Computed values

Calculations on Mo3 Nb5 (Cmmm) (on the lattice of V5Mo3) with HSE06 hybrid DFT yield an electronic DOS in a window of about ±0.2 eV centered on the Fermi energy of 0.500 states/eV per atom.
Calculations on conduction-band electrons in ordered HgGe0.5Si0.5P2 (I-4) with r2SCAN + SOC yield a maximum power factor per unit relaxation time (PF/τ) at 300 K of 5.1 ×10¹⁰ W/(m K² s), a maximum power factor per unit relaxation time (PF/τ) at 600 K of 22 ×10¹⁰ W/(m K² s) and a maximum power factor per unit relaxation time (PF/τ) at 900 K of 46 ×10¹⁰ W/(m K² s).
Calculations on CsSO3F (cesium fluorosulfate) (P21/c) with r2SCAN meta-GGA yield an energy above the convex hull of 0.0 meV atom⁻¹, a cohesive energy (E_coh) of 4.17 eV per atom and a calculated density of 3.43 g/cm3.
With r2SCAN+rVV10, we obtain for Br6 K1 Sr1 Tb1 (P-31c) a valence-band separation Ev1 − Ev2 of 0.00 eV.
Calculations on the Cl interstitial in amorphous O0.6Al0.4 (mean over sites) with r2SCAN meta-GGA (remark: the same calculation in HSE06 failed its lab check; a learned potential made the glass) yield a (1+/0) CTL above the VBM of 0.85 eV, a (0/1−) CTL above the VBM of 0.49 eV and a (1+/1−) CTL above the VBM of 0.67 eV.
Calculations on Ba1 F5 I1 Pb2 (P4/nmm) with r2SCAN meta-GGA yield a mean force-constant self-term for Ba of 83 N/m, a mean force-constant self-term for Pb of 114 N/m, a mean force-constant self-term for I of 30 N/m and a mean force-constant self-term for F of 64 N/m.
Calculations on Cr3 N1 V1 (P4/nmm) with r2SCAN meta-GGA yield a volume of 11.1 Å3/atom.
With r2SCAN meta-GGA, we obtain for the (110) surface of HfTeO5 (C2/c) (ending in O over O, O and Hf, from the bulk band edges) a conduction band minimum below the vacuum level of 5.02 eV.
With HSE06 hybrid DFT, we obtain for Ba1 Sm2 Te4 (Pnma) (remark: 4f levels left out) a theoretical minimum direct band gap of 1.34 eV, a theoretical band gap with SOC of 1.13 eV and a theoretical lowest direct bandgap including spin-orbit interaction of 1.13 eV.
With r2SCAN, with independent particles, we obtain for K3 O4 Pd2 (Cmcm) a film extinction coefficient at 365 nm of 0.27 and a film n at 365 nm of 2.16.
With r2SCAN shifted to the HSE06 gap, we obtain for Ba1 Cl1 O4 Tc1 (C2/m) a static refractive index n(0) of 1.83, a high-frequency dielectric constant of 3.37, an index of refraction at 589 nm of 1.90, a Δn(λ → ∞) of 0.073, a 589 nm birefringence of 0.084 and an Abbe value of 16.
Calculations on Ag17 Cu3 (P1) with r2SCAN+rVV10 yield a volume of 16.2 Å3/atom.
Calculations on Co2 Li1 Sb1 Se4 (I-42m) (-1% biaxial strain in the (001) plane) with r2SCAN meta-GGA yield a theoretical band gap of 0.00 eV.
With r2SCAN with HSE06 band edges, we obtain for Nb incorporated on the Hf sublattice in β-hafnium molybdate (remark: further charges may be stable) an unpaired electron count at charge +1 of 0.00 and an unpaired electron count at charge 0 of 1.
Calculations on Cu1 Fe4 Zr1 (F-43m) with r2SCAN meta-GGA yield a magnetic moment per atom of 1.49 Bohr magnetons per atom.
With r2SCAN meta-GGA, we obtain for CaCo2Si2 (I4/mmm) an ωp (E ∥ a) of 3.7 eV and a ħω_p,c of 4.9 eV.
Calculations on Ba1 Br9 Cs3 Pb2 (P-3m1) with r2SCAN+rVV10 shifted to the HSE06 gap yield a direct absorption onset at α = 1 μm⁻¹ of 3.76 eV, a theoretical energy difference ΔE (absorption onset minus band gap) of 0.10 eV, a direct absorption onset at α = 10 μm⁻¹ of 4.04 eV, a direct-transition absorption coefficient α(589 nm) of 0.00 per μm and an ideal solar cell efficiency η (thickness L = 0.5 μm, direct absorption) of 0.4 %.
Calculations on a neutral Ti-on-Co antisite (8-fold site) in Ti2Co4Al3 (P-3m1) (36-atom cell) with HSE06 hybrid DFT yield an electronic DOS in a window of about ±0.4 eV centered on the Fermi energy of 0.238 states/eV per atom, a near-EF spin polarization of 68.86 %, a net magnetic moment of the simulation cell (spin only) of 20.99 Bohr magnetons and a highest spin moment of any atom of 1.672 Bohr magnetons.
With r2SCAN+rVV10, we obtain for C16H24CaN6O10S4 (P-1) a mean Ca Bader volume of 12.0 Å³, a mean C Bader volume of 9.6 Å³, a mean O Bader volume of 18.8 Å³, a mean N Bader volume of 13.8 Å³, a mean H Bader volume of 4.1 Å³ and a mean S Bader volume of 19.1 Å³.
With r2SCAN shifted to the HSE06 gap, we obtain for Bi1 Cu1 O2 (Immm) a static refractive index n(0) of 2.45, a high-frequency dielectric constant of 5.99, an index of refraction at 589 nm of 2.73, a Δn(λ → ∞) of 0.226, a 589 nm birefringence of 0.490 and a direct absorption onset at α = 1 μm⁻¹ of 2.05 eV.
Calculations on an Al–Zn defect pair (Al_In–Zn_In) in cubic indium oxide with HSE06 hybrid DFT (remark: the host may rearrange around Al_In–Zn_In(+1); the host may rearrange around Zn_In(+1)) yield an Eb for Al_In⁰ + Zn_In¹⁺ → (Al_In–Zn_In)¹⁺ (positive means attraction) of 0.34 eV.
Calculations on As1 Ni1 Se1 (P213) with r2SCAN meta-GGA yield a ħω_p of 3.6 eV, an rms electron speed at EF of 0.40 ×10⁶ m/s, an ω_log of 19 meV, a ħω̄_2 of 22 meV, an electron-phonon coupling constant λ times mean square phonon energy of 120 meV² and a phonon energy at which the cumulative electron-phonon coupling λ(ω) reaches half its total of 19 meV.
Calculations on tetragonal AlGaAs2(100) [zincblende (110)] covered by tetragonal Nb4O5(100) with r2SCAN+rVV10 with HSE06 band edges (remark: this method failed a lab check: a barrier's change between two metals on one substrate) yield an electron injection barrier of 0.91 eV and a hole injection barrier of 0.84 eV.
With r2SCAN+U+rVV10, we obtain for Cs3TiCl6 (cesium hexachlorotitanate(III)) (C2/c) a number of 5p electrons per cesium atom in filled states of 6.0, a DOS-weighted average of E − E_VBM over occupied Cs 5p states of -7.69 eV, a number of 3d electrons per titanium atom in filled states of 2.4, a number of 3p electrons per chlorine atom in filled states of 5.6 and a DOS-weighted average of E − E_VBM over occupied Cl 3p states of -2.82 eV.
Calculations on As3 Na1 O12 Sn2 (R-3c) with r2SCAN meta-GGA yield an energy above the convex hull of 6 meV atom⁻¹, a cohesive energy (E_coh) of 4.38 eV per atom, a calculated density of 4.22 g/cm3 and a ΔEf with SOC of -1.585 eV per atom.
Calculations on Y3Pd4As4 (Immm) with r2SCAN meta-GGA yield a density of states at the Fermi energy of 0.28 per eV per atom.
With r2SCAN meta-GGA, we obtain for alpha-magnesium sulfate an Eg (r2SCAN, 300 K) of 5.56 eV.
Calculations on Cd2HgZnSTe3 (Amm2) with PBEsol+U yield a mixing enthalpy with respect to Amm2 Cd3ZnSTe3 and Amm2 Hg3ZnSTe3 of -6.269 meV atom⁻¹.
Calculations on In1 Mn2 Rh3 (Cmmm) with r2SCAN meta-GGA yield a magnetic moment per atom of 0.00 Bohr magnetons per atom.
Calculations on a random alloy of Y0.25Ca0.75B6 (Pm-3m) with r2SCAN meta-GGA yield a volume of 10.0 Å3/atom.
With r2SCAN meta-GGA, we obtain for Ag1 Cl6 K1 Sb1 (C2) (on the lattice of KAgBiCl6) a frequency of the lowest Γ-point optical mode (negative values denote imaginary frequencies) of 15.67 cm-1.
Calculations on Br4 Cs1 F2 Na1 V1 (I-4m2) with SevenNet-0 (machine-learned potential) (remark: without LO-TO splitting) yield an ω_max(Γ) of 634 cm-1.